Simulation summary

GGA-PBEsol gives CaSnSeS (space group I-4m2) a volume of the unit cell (16 atoms) of 393.4 Å³ and a volume per atom of 24.59 Å³.
rigid-ion Morse (force field) predicts that orthorhombic aluminum oxide (Al₂O₃) (space group Pna2₁, orthorhombic) has a unit cell volume (40 atoms) of 347.0 Å³ and a volume per atom of 8.675 Å³.
HSE gives monoclinic Ca₃TbAlTi₃O₁₂ (space group Pc, monoclinic) a cell volume of 434.0 Å³ and a number of atoms in the cell of 40.
rev-vdW-DF2 predicts that rhombohedral CTl₄Cl₆O (space group R3m, rhombohedral) has a cell volume V (hexagonal axes) of 1022 Å³ and a number of formula units Z of 3.
r2SCAN+rVV10 predicts that orthorhombic tantalum tungsten telluride (TaW₃Te₈) (space group Imm2, orthorhombic) has a unit cell volume of 626.3 Å³ and a number of formula units Z of 2.
PET-OMAD-S (machine-learned potential) gives orthorhombic PtPd₂Cu intermetallic (space group Cmcm, orthorhombic) a cell volume V (16 atoms) of 223.4 Å³.
PBE+D3(BJ) predicts that tetragonal silver copper bromide (AgCuBr₂) (space group P-4m2, tetragonal) has a conventional cell volume (4 atoms) of 94.05 Å³.
r2SCAN+D4 gives CsCl-type CsBr (space group Pm-3m) a unit cell volume (Z = 1) of 79.66 Å³.
MACE-MPA-0 (machine-learned potential) gives hexagonal BaAgSn intermetallic (space group P6₃/mmc, hexagonal) a volume of the conventional unit cell (6 atoms) of 200.3 Å³.
r2SCAN+rVV10 gives greenockite (CdS) a unit cell volume of 100.2 Å³ and a number of formula units Z of 2.
r2SCAN+U predicts that monoclinic potassium cerium bromide (KCe₂Br₆) (space group C2/m, monoclinic) has a unit cell volume (18 atoms) of 728.1 Å³ and a volume per atom of 40.45 Å³.
SevenNet-l3i5+D3(BJ) (machine-learned potential) gives rhombohedral MoSTe (space group R3m, rhombohedral) a volume of the conventional unit cell (hexagonal axes, Z = 3) of 182.4 Å³ and a volume per atom of 20.27 Å³.
SevenNet-0 (machine-learned potential) predicts that orthorhombic Ca₂Pd₄SiGeAs₂ (space group Amm2, orthorhombic) has a unit-cell volume of 378.8 Å³, a number of atoms in the cell of 20 and a volume per atom of 18.94 Å³.
GGA-PBE gives rock-salt TbP a cell volume (8 atoms) of 184.9 Å³.
r²SCAN predicts that CMo2 (space group P-3m1) has a unit-cell volume of 37.47 Å³ and a number of atoms in the cell of 3.
r2SCAN+rVV10 gives rhombohedral Sn₂CSi (space group R3m, rhombohedral) a volume of the unit cell (hexagonal axes, 24 atoms) of 461.6 Å³.